DFT results

Calculations on Cu2MgGeTe4 (I-42m, No. 121) with r2SCAN meta-GGA yield a unit cell volume (Z = 2) of 455.0 Å³.

Calculations on LaAc3Fe4O12 (Im-3m, No. 229) with r2SCAN+U yield a cell volume (40 atoms) of 498.8 Å³.

With r2SCAN meta-GGA, we obtain for Ba4Cu (I4/m, No. 87) a unit-cell volume of 494.4 Å³ and a number of formula units Z of 2.

With r2SCAN meta-GGA, we obtain for NaLiCO3 (P63/mmc) a unit-cell volume (12 atoms) of 141.3 Å³.